Within PBEsol, Zn₂SnSe₄ (I4̄) (3 GPa) is found to have a lowest optical phonon at the zone centre (negative if imaginary) of 66.03 cm⁻¹.
Cs₂GaF₅ (P4/mmm) was studied in HSE06, where its volume equals 22.2 Å³ per atom.